Simulation summary

With PET-OMAD-S (machine-learned potential), we obtain for Nb5W (Cmmm) a volume of the conventional unit cell (Z = 2) of 206.5 Å³.
With r2SCAN+rVV10, we obtain for Cs6ReAs4 (#186) a unit cell volume of 910.1 Å³ and a number of atoms in the cell of 22.
Calculations on Zn5SSe2Te2 (I-4m2) with PET-OMAD-S (machine-learned potential) yield a conventional cell volume (20 atoms) of 476.6 Å³.
Calculations on LiTi4Ru6SnSb3 (R3m) with r2SCAN+rVV10 yield a unit cell volume (hexagonal axes, Z = 3) of 714.1 Å³ and a volume per atom of 15.87 Å³.
With DFT-PBEsol, we obtain for diamond-cubic germanium a volume of the conventional unit cell of 182.5 Å³ and a number of atoms in the cell of 8.
With DFT-PBEsol, we obtain for CdBiO2I (#107) a unit cell volume (10 atoms) of 201.7 Å³.
Calculations on TlAl3Te5 (#9) with DFT-r2SCAN yield a unit-cell volume (Z = 4) of 1293 Å³.
Calculations on silver indium sulfide (AgInS2) (#166) with DFT (LDA) yield a unit cell volume (hexagonal axes) of 222.4 Å³, a number of atoms in the cell of 12 and a volume per atom of 18.53 Å³.
Calculations on Nb2Ru (I4/mcm) with DFT-r2SCAN yield a unit cell volume of 206.9 Å³ and a number of atoms in the cell of 12.
Calculations on Cd4Hg2S3TeSe2 (#8) with Stillinger-Weber (force field) yield a unit cell volume of 653.8 Å³ and a number of formula units Z of 2.
Calculations on MoPd (Pmma) with DFT-PBEsol yield a unit cell volume of 58.75 Å³, a number of atoms in the cell of 4 and a volume per atom of 14.69 Å³.
With DFT-r2SCAN, we obtain for Cu4AlGaS6 (#8) a cell volume V of 435.5 Å³ and a number of formula units Z of 2.
With DFT (LDA), we obtain for sodium (Na) (#229) a conventional cell volume of 65.90 Å³ and a number of atoms in the cell of 2.
Calculations on Hf2ZnAl3 (#194) with DFT-r2SCAN yield a volume of the unit cell (12 atoms) of 201.7 Å³.
With HISS, we obtain for Pt4Ag (#166) a volume of the conventional unit cell (hexagonal axes) of 230.6 Å³, a number of atoms in the cell of 15 and a volume per atom of 15.37 Å³.
Calculations on germanium nitride (Ge3N4) (#220) with PET-OMAD-S (machine-learned potential) yield a volume of the unit cell (Z = 4) of 315.8 Å³.
With DFT-r2SCAN, we obtain for Lu2CoGe6 (Amm2) a volume of the unit cell (Z = 2) of 330.1 Å³.
Calculations on Li2ZrIn (#225) with DFT-r2SCAN yield a cell volume (Z = 4) of 278.9 Å³ and a volume per atom of 17.43 Å³.
Calculations on LiZr2PTe2 (R-3m) with DFT-r2SCAN yield a unit cell volume (hexagonal axes, Z = 3) of 406.3 Å³ and a volume per atom of 22.57 Å³.
With PET-OMat-S (machine-learned potential), we obtain for cadmium diarsenide (CdAs2) (#98) a volume of the conventional unit cell (Z = 4) of 319.6 Å³ and a volume per atom of 26.63 Å³.
With r2SCAN+U, we obtain for CuHgZnF6 (#15) a cell volume of 479.5 Å³ and a number of atoms in the cell of 36.
With vdW-DF3-opt2, we obtain for CdI2-type titanium dichloride a unit cell volume of 56.94 Å³, a number of formula units Z of 1 and a volume per atom of 18.98 Å³.
With DFT-PBEsol, we obtain for PdIn (#187) a cell volume V (2 atoms) of 35.51 Å³.
With DFT-PBE, we obtain for manganese titanate-II a cell volume V (hexagonal axes) of 327.0 Å³ and a number of formula units Z of 6.
Calculations on VCo3B2 (P6/mmm) with DFT-r2SCAN yield a unit cell volume (Z = 1) of 55.85 Å³.
With r2SCAN+U, we obtain for Ce4SiBr6 (Pbam) a unit cell volume (Z = 2) of 868.6 Å³.
Calculations on Yb(OH)3 (#148) with DFT-r2SCAN yield a cell volume (hexagonal axes) of 827.4 Å³ and a number of formula units Z of 12.
With r2SCAN+U, we obtain for BaCaCu2O4 (P4/mmm) a unit cell volume (8 atoms) of 106.6 Å³.
Calculations on In6S7 (P21/m) with MACE-MPA-0 (machine-learned potential) yield a volume of the conventional unit cell (Z = 2) of 626.6 Å³.
With DFT-r2SCAN, we obtain for Y3Co4Al4 (#217) a unit-cell volume (Z = 2) of 385.9 Å³ and a volume per atom of 17.54 Å³.
Calculations on antifluorite magnesium germanide (#225) with DFT-r2SCAN yield a cell volume V of 256.6 Å³, a number of formula units Z of 4 and a volume per atom of 21.38 Å³.
With DFT-PBE, we obtain for Al3As2PO12 (#5) a cell volume V (Z = 2) of 515.1 Å³ and a volume per atom of 14.31 Å³.